Simulation summary

Q: What does DFT-r2SCAN give for the Zr-Fe-Ir-In compound ZrFeIrIn (F4̄3m)?
A: The cell volume is 270.1 Å³, the number of atoms in the cell is 16 and the volume per atom is 16.88 Å³.

Task: estimate the DFT-r2SCAN result for Ni3Bi2S2 (F222).
Answer: cell volume (Z = 8) 1035 Å³ and volume per atom 18.48 Å³

Task: estimate the EAM (force field) result for the Pt-Ag-Cu compound Pt₃Ag₂Cu₂ (C2/m).
Answer: cell volume (Z = 2) 202.3 Å³ and volume per atom 14.45 Å³

Q: What does DFT-PBE give for the beryllium zinc oxide Be₅ZnO₆ (Cm)?
A: The cell volume is 187.7 Å³ and the number of formula units Z is 2.

Q: What does r²SCAN+U give for FeSr₂SbO₆ (Cmmm)?
A: The cell volume (Z = 4) is 502.8 Å³.

Q: What does MACE-MPA-0+D3(BJ) (machine-learned potential) give for wurtzite-derived zinc silicon nitride?
A: The cell volume is 166.3 Å³ and the number of formula units Z is 4.

Task: estimate the DFT-PBEsol result for BaPb2AuO6 (Cmmm).
Answer: cell volume (Z = 2) 317.6 Å³ and volume per atom 15.88 Å³

Q: What does LAK give for the lead tin selenide PbSn₄Se₅ (I4/mmm)?
A: The cell volume (20 atoms) is 609.3 Å³.

Q: What does DFT-r2SCAN give for the Au-Tl-Bi compound AuTl₃Bi (C2/m)?
A: The cell volume (20 atoms) is 579.4 Å³.

Q: What does DFT-HSE06 give for the Mo-Nb-W compound Mo₈NbW (P1̄)?
A: The cell volume is 156.4 Å³ and the number of formula units Z is 1.

Q: What does DFT-r2SCAN give for AgPd2Zn (Fm-3m)?
A: The cell volume (Z = 4) is 240.9 Å³.

Q: What does DFT (LDA) give for boron nitride (P6̄m2)?
A: The cell volume is 34.53 Å³, the number of atoms in the cell is 4 and the volume per atom is 8.632 Å³.